Calculated properties

| Compound | Space group | Theory | Result |
|---|---|---|---|
| B1 cadmium(II) oxide | - | MACE-MPA-0 (machine-learned potential) | cell volume 108.8 Å³; number of atoms in the cell 8 |
| PdNbGe | P-62m | MACE-MPA-0 (machine-learned potential) | volume of the unit cell (9 atoms) 143.7 Å³; volume per atom 15.97 Å³ |
| Ca3Se2Te | P-3m1 | r2SCAN | volume of the conventional unit cell (6 atoms) 169.6 Å³ |
| CrAl3Ac4O12 | Im-3m | r2SCAN | volume of the conventional unit cell 468.0 Å³; number of formula units Z 2 |
| Al2AgCuPtRhTi2 | I-4 | PET-OMat-S (machine-learned potential) | volume of the unit cell 480.6 Å³; number of atoms in the cell 32 |
| Ga2Pt2CaBa | P-3m1 | r2SCAN+D3(BJ) | unit cell volume (6 atoms) 138.0 Å³ |
| Ag2Au2SnSb | P4mm | OFR2 | cell volume (6 atoms) 120.2 Å³; volume per atom 20.03 Å³ |
| Ir9CoCr2 | P4/mmm | r2SCAN | unit cell volume 164.5 Å³; number of atoms in the cell 12; volume per atom 13.71 Å³ |